First-principles data

We ran DFT-r2SCAN on BiSc₅Se₄ (space group Immm, no. 71) and found that its orbital-resolved DOS at E_F for Bi 6s (eV⁻¹ per Bi atom) is 0.007, its orbital-resolved DOS at E_F for Bi 6p (eV⁻¹ per Bi atom) is 0.11, its orbital-resolved DOS at E_F for Sc 3d (eV⁻¹ per Sc atom) is 1.01 and its orbital-resolved DOS at E_F for Se 4p (eV⁻¹ per Se atom) is 0.064.